Simulation summary

compound & symmetry & system & method & remark & conduction band minimum below the vacuum level [eV] \\
\hline
ZrS2Br2 & - & substitutional chlorine impurity at the bromine site in a sheet, dopant: Cl, 25% & PBEsol & doubtful: the result may have an error that comes from the set-up or the analysis & 4.6 \\
Ba(SCN)2(11-1) & C2/c & outermost layer S, subsurface C, from the bulk band edges & r2SCAN & - & 2.3 \\
CuTa2O6(100) & P-1 & slab thickness = 7.3 Å & PBEsol & not the ground state & 5.6 \\
CaAgF3(100) & Pnma & outermost layer 2 F, subsurface AgF, from the bulk band edges & HSE06 & - & 3.1 \\
LaAuS2(001) & Pmma & slab thickness = 5.8 Å & r2SCAN+rVV10+SOC & - & 3.1 \\
Ruddlesden-Popper SrLa2Al2O7 & I4/mmm & (103) surface, ending in half a plane of Sr over O, from the bulk band edges & HSE06 & - & 1.1 \\
CuZn2AlSe4(110) & I-42m & outermost layer CuAlSe2, subsurface Zn2Se2, from the bulk band edges & r2SCAN & - & 3.9 \\
IrBiS(100) & Pca2_1 & slab thickness = 6.1 Å & rVV10 & - & 4.5 \\